Calculated properties

Cu2Ga2Te3S (C2, no. 5) / r²SCAN / unit cell volume: 398.2 Å³ / number of formula units Z: 2
SiGe (P3m1, no. 156) / SCAN / unit cell volume: 255.7 Å³ / number of formula units Z: 6